As measured, unstrained LiF (Fm-3m) has a band gap of 13.6 eV (direct, at zone centre). With PBE, we obtain for griceite (lithium fluoride) (uniaxial [001] strain of +1.5%) a theoretical energy gap of 8.60 eV.
With PBE, we obtain for Pt₂Co (space group I4/mcm, #140) a theoretical energy gap of 0.00 eV.
With HSE06, we obtain for CdPdF4 (space group I4/mcm) a theoretical energy gap of 3.37 eV.
With HSE06, we obtain for NbSBr (space group R3m) a theoretical energy gap of 1.08 eV.
Calculations on Ti2TaNbC4 (space group P4/mmm) with PBEsol yield a theoretical energy gap of 0.00 eV.
With HSE06, we obtain for RhMgKF₆ (space group Pnma, #62) a theoretical energy gap of 3.66 eV.
Calculations on dilead silicate (space group C2, #5) with r2SCAN yield a theoretical energy gap of 3.46 eV.
Calculations on Pt₃Ba₃F₁₆ (space group P1̄, #2) with HSE06 yield a theoretical energy gap of 3.01 eV.
With HSE06, we obtain for NaH₂BCO₅ (space group P1̄, #2) a theoretical energy gap of 7.58 eV.
Experimentally, AgInO2 (R-3m) has a band gap of 2.0 eV. Calculations on 2H-silver indium oxide with PBE yield a theoretical energy gap of 0.16 eV.
Calculations on AuNa₂RbO₂ (space group Pnnm, #58) with HSE06 yield a theoretical energy gap of 3.46 eV.
Calculations on NaLi5As2 (space group R-3m) with HSE06 yield a theoretical energy gap of 1.75 eV.
Experiment gives unstrained SiC (2H, P63mc) a band gap of 3.3 eV. With PBE0, we obtain for 2H-carborundum (space group P6₃mc, #186) (ε_biax = -0.8% in the (112̄0) plane) a theoretical energy gap of 3.89 eV.
With HSE06, we obtain for niobium oxide trifluoride (space group Cm, #8) a theoretical energy gap of 5.28 eV.
Calculations on NbWC (space group R3m, #160) with PBE yield a theoretical energy gap of 0.00 eV.
With HSE06, we obtain for MnSbTe₂I (space group P3m1, #156) a theoretical energy gap of 1.19 eV.
With vdW-DF3-opt2, we obtain for Mg₅O₄F₂ (space group P3̄m1, #164) a theoretical energy gap of 4.80 eV.
Calculations on PdCu₂H₂ (space group I4/mmm, #139) with r2SCAN yield a theoretical energy gap of 0.00 eV.
Calculations on Pt₃Hf₃Sb₄ (space group I4̄3d, #220) with r2SCAN+rVV10 yield a theoretical energy gap of 0.98 eV.
With HSE06+D3, we obtain for ordered TeI₀.₅Cl₀.₅ (space group C2/m, #12) a theoretical energy gap of 1.31 eV.
With TPSS, we obtain for Be₃CS (space group P3m1, #156) (ε_biax = -3.6% in the (0001) plane) a theoretical energy gap of 1.24 eV.
With DD-r2SCANH with spin-orbit coupling, we obtain for strontium imide (space group R3m, #160) a theoretical energy gap of 3.68 eV.
Calculations on ScPtSn (space group P-62c) with HSE06 yield a theoretical energy gap of 0.00 eV.
Calculations on Ti3Nb2Si3C (space group P63/mcm) with r2SCAN yield a theoretical energy gap of 0.00 eV.